Computed values

Crystal & Space group & Method & Remark & Result \\
\hline
Ti$_9$MnO$_{20}$ & C2/m & PBE+U & - & unit cell volume (60 atoms) 637.2 Å³; volume per atom 10.62 Å³ \\
WReO$_6$ & P4/mmm & PBEsol & - & unit cell volume 108.6 Å³; number of formula units Z 1 \\
AgCo$_3$CrSe$_5$ & Pm & r2SCAN & - & unit cell volume 427.6 Å³; number of atoms in the cell 20 \\
Pt$_4$CuAl & Cm & r2SCAN & - & unit cell volume 1034 Å³; number of atoms in the cell 72 \\
Sr2Pd4AgSb3 & P-4m2 & r2SCAN & - & unit cell volume (Z = 1) 228.0 Å³ \\
InGa$_5$As$_6$ & R3 & PBEsol & - & unit cell volume (hexagonal axes, Z = 3) 845.6 Å³ \\
PdNi$_3$Ge$_2$Si$_2$ & Pm & PBEsol & - & unit cell volume 105.4 Å³; number of atoms in the cell 8 \\
Cu$_2$BeGeTe$_4$ & I$\bar{4}$ & r2SCAN+rVV10 & - & unit cell volume (16 atoms) 403.8 Å³; volume per atom 25.24 Å³ \\
Pt$_7$Pd & Fm$\bar{3}$m & EAM (force field) & - & unit cell volume 479.5 Å³; number of atoms in the cell 32 \\
VNbCN & R3m & PET-OMat-S (machine-learned potential) & - & unit cell volume (hexagonal axes, 12 atoms) 122.3 Å³ \\
MnCoNi2 & Pmmm & PET-OMat-S (machine-learned potential) & - & unit cell volume (4 atoms) 45.46 Å³; volume per atom 11.37 Å³ \\
Cs$_4$ZnSbCl$_3$ & P3m1 & r2SCAN+rVV10 & - & unit cell volume (9 atoms) 348.7 Å³; volume per atom 38.74 Å³ \\
H$_5$P$_3$O$_{10}$ & P$\bar{1}$ & r2SCAN+D3(BJ) & - & unit cell volume 160.1 Å³; number of atoms in the cell 18 \\
Y$_3$TaCo$_8$ & R3m & SevenNet-l3i5 (machine-learned potential) & - & unit cell volume (hexagonal axes) 519.6 Å³; number of atoms in the cell 36 \\
Ba$_2$AgSb & Fm$\bar{3}$m & PBE+D3 & doubtful & unit cell volume (16 atoms) 540.4 Å³ \\
strontium oxide (SrO) & P6$_3$/mmc & r2SCAN & - & unit cell volume 136.6 Å³; number of atoms in the cell 8; volume per atom 17.07 Å³ \\